Computed values

* monoclinic CoFeSe₄ in P2/m: r²SCAN volume of the conventional unit cell (6 atoms) 101.6 Å³
* tetragonal Ti₂Ru₃ in I4/mmm: PET-OMat-S (machine-learned potential) volume of the conventional unit cell 145.7 Å³, number of atoms in the cell 10
* AsSF in P212121: r2SCAN+rVV10 volume of the conventional unit cell 230.4 Å³, number of formula units Z 4, volume per atom 19.20 Å³
* hexagonal hafnium monosulfide in P6₃/mmc: SevenNet-0 (machine-learned potential) volume of the conventional unit cell (4 atoms) 68.19 Å³
* tetragonal ZnHgS₂ in P4/mmm: r²SCAN volume of the conventional unit cell 75.38 Å³, number of formula units Z 1
* cubic BGO in I-43d: AM05 volume of the conventional unit cell (Z = 4) 1180 Å³
* MgCd2Sn3O6 in P4mm: rev-vdW-DF2 volume of the conventional unit cell 213.5 Å³, number of formula units Z 1
* cubic IrRu₃ in Pm-3m: PBE+D3(BJ) volume of the conventional unit cell 54.59 Å³, number of atoms in the cell 4
* monoclinic Sn₄Cd₂S₃Te₃ in P2/m: r²SCAN volume of the conventional unit cell 333.2 Å³, number of atoms in the cell 12, volume per atom 27.76 Å³
* MgIn2GeN4 in I-42m: r²SCAN volume of the conventional unit cell (16 atoms) 217.6 Å³, volume per atom 13.60 Å³
* triclinic ZnInGaSeS₂Te in P1: r²SCAN volume of the conventional unit cell 182.7 Å³, number of atoms in the cell 7, volume per atom 26.10 Å³
* rock salt titanium mononitride in Fm-3m: WC volume of the conventional unit cell (8 atoms) 74.72 Å³
* tetragonal Y₂InGa in P4/mmm: r²SCAN volume of the conventional unit cell (4 atoms) 98.08 Å³
* tetragonal zirconium monosulfide in I4₁md: r²SCAN volume of the conventional unit cell 143.1 Å³, number of atoms in the cell 8
* tetragonal nickel germanide in P4/nmm: HSE06 volume of the conventional unit cell 51.39 Å³, number of atoms in the cell 4
* rhombohedral palladium dichloride in R-3: r2SCAN+rVV10 volume of the conventional unit cell (hexagonal axes) 694.2 Å³, number of formula units Z 9, volume per atom 25.71 Å³
* rhombohedral Mg₂Cu₃Zn in R-3m: r²SCAN volume of the conventional unit cell (hexagonal axes) 259.0 Å³, number of formula units Z 3
* monoclinic Cu2SiS3 in Cc: r²SCAN volume of the conventional unit cell (Z = 4) 418.8 Å³
* rhombohedral Sc₂Zr₃Zn₂ in R3m: PBEsol volume of the conventional unit cell (hexagonal axes, Z = 3) 420.4 Å³
* tetragonal TiCrAl₆ in P4/mmm: TM volume of the conventional unit cell 118.3 Å³, number of formula units Z 1
* orthorhombic TlKS in Pnma: LDA (remark: doubtful: it relaxed to a cell whose proportions differ from the given one's by over 8%) volume of the conventional unit cell 321.8 Å³, number of formula units Z 4
* tetragonal HoRu₂Ge₂ in I4/mmm: r²SCAN volume of the conventional unit cell (Z = 2) 174.7 Å³
* argutite (germanium oxide): revPBE+D3 volume of the conventional unit cell (6 atoms) 57.48 Å³, volume per atom 9.580 Å³
* wurtz-stannite Li₂CdSnS₄: HSEsol volume of the conventional unit cell 354.9 Å³, number of formula units Z 2
* rhombohedral CsRb₄F₅ in R-3m: r2SCAN+rVV10 volume of the conventional unit cell (hexagonal axes, 30 atoms) 679.8 Å³, volume per atom 22.66 Å³
* trigonal zinc(II) sulfide in P3m1: PBE volume of the conventional unit cell 323.0 Å³, number of formula units Z 8, volume per atom 20.19 Å³
* WMoSi4 in Cmme: TPSS volume of the conventional unit cell 320.6 Å³, number of atoms in the cell 24
* ScCuSi in P63mc: r²SCAN volume of the conventional unit cell 93.84 Å³, number of formula units Z 2
* hexagonal ThAu₂ in P6/mmm: r2SCAN+rVV10 volume of the conventional unit cell 67.01 Å³, number of atoms in the cell 3
* Ba3WO6 in P-1: r2SCAN+U volume of the conventional unit cell 828.5 Å³, number of formula units Z 5
* BGaP2 in R3m: PET-OMat-S (machine-learned potential) volume of the conventional unit cell (hexagonal axes) 192.7 Å³, number of formula units Z 3
* orthorhombic SrCaTi₂O₆ in Cmcm: PBEsol volume of the conventional unit cell 457.1 Å³, number of formula units Z 4